First-principles data

tetragonal Zr$_{2}$FeIr$_{2}$CuAl$_{2}$ [P$\bar{4}$m2, no. 115] by r2SCAN meta-GGA -> resistivity times mean free path along worst axis 19.5 ×10⁻¹⁶ Ω m²
orthorhombic Sr$_{2}$Pt$_{4}$Al$_{5}$ [Fmmm, no. 69] by r2SCAN meta-GGA -> resistivity times mean free path along worst axis 32.0 ×10⁻¹⁶ Ω m²
ZrAl2Ge [I4/mmm] by r2SCAN meta-GGA -> resistivity times mean free path along worst axis 16.5 ×10⁻¹⁶ Ω m²
trigonal Nb$_{3}$VC$_{2}$P$_{2}$ [P3m1, no. 156] by r2SCAN meta-GGA -> resistivity times mean free path along worst axis 14.4 ×10⁻¹⁶ Ω m²
hexagonal SrZn$_{3}$As$_{3}$ [P6$_{3}$/m, no. 176] by r2SCAN+rVV10 -> resistivity times mean free path along worst axis 45.7 ×10⁻¹⁶ Ω m²
tetragonal Ca$_{2}$MgRh$_{4}$Ge$_{3}$ [P$\bar{4}$m2, no. 115] by r2SCAN meta-GGA -> resistivity times mean free path along worst axis 20.9 ×10⁻¹⁶ Ω m²
tetragonal NiPd$_{5}$Se [P4/mmm, no. 123] by r2SCAN meta-GGA -> resistivity times mean free path along worst axis 27.3 ×10⁻¹⁶ Ω m²
Sr2NiBiN [P4/mmm] by r2SCAN meta-GGA -> resistivity times mean free path along worst axis 238 ×10⁻¹⁶ Ω m²
Ni3(O2)4 [R-3] by r2SCAN+U -> resistivity times mean free path along worst axis 21.5 ×10⁻¹⁶ Ω m², spin polarisation of current 44 %
monoclinic Pd$_{8}$GaTe$_{2}$ [C2/m, no. 12] by r2SCAN meta-GGA -> resistivity times mean free path along worst axis 23.4 ×10⁻¹⁶ Ω m²
MnCu6Zn [C2/m] by r2SCAN meta-GGA -> resistivity times mean free path along worst axis 19.3 ×10⁻¹⁶ Ω m²
tetragonal Ca$_{2}$Rh$_{3}$PdSn$_{4}$ [P$\bar{4}$m2, no. 115] by r2SCAN meta-GGA -> resistivity times mean free path along worst axis 25.0 ×10⁻¹⁶ Ω m²
monoclinic Y$_{3}$Ir$_{2}$Si$_{4}$ [C2/m, no. 12] by r2SCAN meta-GGA -> resistivity times mean free path along worst axis 38.2 ×10⁻¹⁶ Ω m²
tetragonal Fe$_{2}$Pt$_{9}$Zn [P4/mmm, no. 123] by r2SCAN meta-GGA -> resistivity times mean free path along worst axis 14.2 ×10⁻¹⁶ Ω m²
orthorhombic Sc$_{2}$NiIrGa$_{4}$ [Amm2, no. 38] by r2SCAN meta-GGA -> resistivity times mean free path along worst axis 19.2 ×10⁻¹⁶ Ω m²
orthorhombic Ba$_{3}$Mg$_{2}$Sn$_{9}$ [Immm, no. 71] by r2SCAN meta-GGA -> resistivity times mean free path along worst axis 49.6 ×10⁻¹⁶ Ω m²